Calculated properties

When C49 zirconium disilicide (spin-orbit: if heavy) is calculated with phonons alone in r²SCAN, at 300 K, the ρ$_{ph}$(300 K) from r2SCAN with any SOC correction is 17.06 μΩ cm and the electron MFP at 300 K (r²SCAN, incl. SOC correction if any) is 15.0 nm.